DFT results

* ordered Na₁.₅Li₂.₅SiO₄ (C2/c): r2SCAN unit-cell volume 1531 Å³, number of atoms in the cell 144
* AlIn₃Sc₂N₆ (P2/m): PBEsol unit-cell volume (12 atoms) 137.9 Å³
* InAuPt₂ (P4/mmm): LDA unit-cell volume 64.62 Å³, number of atoms in the cell 4
* PbSrBa₂Te₄ (P2/m): LDA unit-cell volume (8 atoms) 298.9 Å³
* Nb₂VTaO₁₀ (P1): PBE unit-cell volume 193.2 Å³, number of atoms in the cell 14
* Ba₄GeP (P4/mmm): HSE06 unit-cell volume 242.5 Å³, number of formula units Z 1
* WMgYLiN₄ (Pna2₁): r2SCAN unit-cell volume 442.2 Å³, number of formula units Z 4
* GaTiF₆ (R3̄): r2SCAN unit-cell volume (hexagonal axes) 298.3 Å³, number of formula units Z 3
* AlMg₂AgS₄ (Pmn2₁): r2SCAN+rVV10 unit-cell volume (16 atoms) 349.0 Å³
* V₃GdO₆ (P2₁2₁2₁): r2SCAN unit-cell volume (80 atoms) 873.6 Å³
* Co₄Ti₄Si₇ (I4/mmm): r2SCAN unit-cell volume 754.2 Å³, number of formula units Z 4
* Ni₈YCa₃ (R3m): LDA unit-cell volume (hexagonal axes) 507.2 Å³, number of atoms in the cell 36, volume per atom 14.09 Å³
* CsInCl3 (Fm-3m): HSEsol unit-cell volume 1298 Å³, number of atoms in the cell 40
* AlNbO4 (F-43m): LDA unit-cell volume (Z = 4) 556.7 Å³, volume per atom 23.20 Å³
* ReWTaS₆ (Cm): SevenNet-0+D3(BJ) (machine-learned potential) unit-cell volume (18 atoms) 315.0 Å³
* AgTbSb₂ (P4/nmm): r2SCAN unit-cell volume 196.6 Å³, number of formula units Z 2
* RuTiHf₂N₄ (Pmmm): SCAN unit-cell volume 84.87 Å³, number of formula units Z 1, volume per atom 10.61 Å³
* ScAgFr₂Br₂Cl₄ (I4/mmm): optB86b-vdW unit-cell volume 601.7 Å³, number of atoms in the cell 20
* ordered Ge₁.₅Si₀.₅C (Cm): PET-OMat-S (machine-learned potential) unit-cell volume (12 atoms) 180.9 Å³, volume per atom 15.08 Å³
* Ta4RhB4 (C2/m): PBE unit-cell volume (36 atoms) 421.9 Å³
* Ga₄HgAs₄S (R3m): r2SCAN+rVV10 unit-cell volume (hexagonal axes) 690.3 Å³, number of formula units Z 3, volume per atom 23.01 Å³
* La3PtCu3 (Imm2): r2SCAN unit-cell volume 334.3 Å³, number of atoms in the cell 14
* Mg₄CsP₂As (P4/mmm): r2SCAN unit-cell volume 207.0 Å³, number of formula units Z 1, volume per atom 25.88 Å³
* Ca₂Rb₃H₄F₃ (Immm): r2SCAN unit-cell volume (24 atoms) 469.2 Å³